We ran r²SCAN+U on BaCaCrF7 (P2/c) and found that its rigidity modulus is 28.1 GPa, its Young's modulus (Y) is 73.7 GPa, its transverse contraction ratio is 0.31, its ρ is 4.31 g cm⁻³, its K is 64.6 GPa and its elastic anisotropy index Aᵁ is 0.46.
We ran r2SCAN on Ba₂MgPt₄Zn₃ (#115) and found that its mean Ba Bader volume is 24.2 Å^3, its mean Mg Bader volume is 6.6 Å^3, its mean Pt Bader volume is 27.7 Å^3 and its mean Zn Bader volume is 14.7 Å^3.
When FeSn₂F₁₁ (#72) is calculated with r²SCAN+U, the average on-site plus induced spin moment μs per Fe is 5 Bohr magnetons.
We ran PET-MAD-S 1.6 (machine-learned potential) on Ga4N3As (P3m1) (-1.5% uniaxial strain along [1-100]) and found that its min. optical phonon freq. at Γ (imag. as negative) is 65.38 cm^-1.